crystal; symmetry; method; average imaginary part of the interband relative permittivity (800–2500 nm)
orthorhombic Ca₂Co₂RhIr₂B₄; #69; r²SCAN; 29
tetragonal LaAu₂Al₄Ge; #129; r²SCAN; 30
tetragonal SrLa₂Mg; #99; r²SCAN; 44
monoclinic TiPt₈Cu₂; #12; r²SCAN; 72
hexagonal AuGaGe; #186; r²SCAN; 27
Ti3MnRh2Ga3; P-62m; r²SCAN; 20
monoclinic Ca₂Pt₂P; #15; r²SCAN; 21
RhPt2Zn; Cmmm; r²SCAN; 47
hexagonal Nb₆CoAs₂; #189; r²SCAN; 51
orthorhombic Rh₂GeBi; #26; r²SCAN; 26
tetragonal Sc₄HfRu₅; #123; r²SCAN; 9.5
Fe2Rh; P-3m1; r²SCAN; 44
tetragonal Y₁₀Sn₄C₃; #139; r²SCAN; 15
Cs2AgSnCl6; I4/mmm; r2SCAN+rVV10; 0.00
orthorhombic Ti₂Sb; #62; r²SCAN; 34
orthorhombic Y₃Pt₂Si₃; #63; r²SCAN; 26
tetragonal ZrV₄Mn₅; #123; r²SCAN; 30
Ca3AgAl3Ge2; P-62m; r²SCAN; 22
HfBi; Cmcm; r²SCAN; 28
Ba2YMg2Bi4; C2/m; r2SCAN+rVV10; 3.3
Sc4OsCd3; P4/mmm; r²SCAN; 15
monoclinic Pd₈Zn₂In; #12; r²SCAN; 41
La3MgPt8; R3m; r²SCAN; 42
hexagonal V₄InGeN₂; #187; r²SCAN; 41